Simulation summary

We ran r²SCAN with HSE06 band edges on fluorine substituting for oxygen in CaH2P2O7 (calcium acid pyrophosphate) (C2/c, #15) (Wyck. 8f, x/a = 0.09, y/b = 0.24, z/c = 0.6) and found that its ε(+/-) − E_v is 4.79 eV and its E_c − ε(+/-) is 2.91 eV.

We ran DFT-LDA on AuCu2Ag (Pmmm, #47) and found that its average Fermi velocity is 10.20 10⁵ m/s.

We ran DFT (r2SCAN) on Ti3V3Mo2WCo3 (Imm2, #44) and found that its formation energy per atom is -0.13 eV atom⁻¹.

We ran DFT (r2SCAN) on MoNi5Pt6 (Cmmm, #65) and found that its nearest-neighbour Ni–Pt distance is 2.62 angstrom and its nearest-neighbour Mo–Pt distance is 2.65 angstrom.

We ran r²SCAN+U on K2VH2F8 (P2_1/c, #14) and found that its nearest-neighbour H–F distance is 0.97 angstrom, its nearest-neighbour V–F distance is 1.82 angstrom and its nearest-neighbour K–F distance is 2.67 angstrom.

When the (0 0 1) surface of CeCoGa (C2/m, #12) (Ce-terminated, with CoGa beneath) is calculated with DFT (r2SCAN), the vacuum work function is 2.51 eV.

When AlSb (F-43m) (on the r2SCAN+rVV10 structure) is calculated with CAM-B3LYP, the computed electronic band gap is 4.29 eV. As measured, AlSb (F-43m) has a band gap of 1.58 eV (sphalerite, 300 K, indirect).

We ran GFN1-xTB (tight binding) on Ag2SeI4 (I4/m, #87) and found that its elastic stiffness coefficient c13 is 10.50 GPa, its elastic stiffness coefficient c33 is 36.94 GPa, its elastic stiffness coefficient c44 is 4.35 GPa, its Poisson's ratio (Voigt–Reuss–Hill average) is 0.268, its polycrystalline P-wave velocity is 1.959 km s⁻¹ and its shear sound speed (polycrystalline) is 1.103 km s⁻¹.

When rock-salt europium monoxide is calculated with r²SCANh, the computed electronic band gap is 0.00 eV. As measured, it has a band gap of 1.12 eV (rocksalt, 298 K).

We ran DFT (r2SCAN) on Ba2Ga3Si (P-6m2, #187) and found that its average volume of barium atoms by Bader partitioning is 29.3 Å3, its average volume of gallium atoms by Bader partitioning is 26.4 Å3 and its average volume of silicon atoms by Bader partitioning is 29.2 Å3.

When Hf2ZrPd4Si4 (Immm) is calculated with DFT (r2SCAN), the Zr quadrupolar coupling magnitude is 16.7 MHz, the highest ν_NQR(Zr) is 4.63 MHz, the principal EFG component V_zz at the Pd site is -2.71 ×10²¹ V/m², the EFG asymmetry (Pd) is 0.27, the Pd quadrupolar coupling magnitude is 43.3 MHz and the highest ν_NQR(Pd) is 12.8 MHz.

When Mg3Ag2Zn (Cmmm) is calculated with DFT (r2SCAN), the unscreened free-carrier plasma energy ħω_p is 7.86 eV, the smallest principal Drude plasma energy ħω_p is 7.67 eV, the lowest plasmon frequency is 9.27 eV, the localised surface plasmon Q factor (−ε_1/ε_2) for 633 nm light is 1.4, the solar absorptance at zero transmittance is 17 % and the luminous transmittance of a 10 nm thick film is 20 %.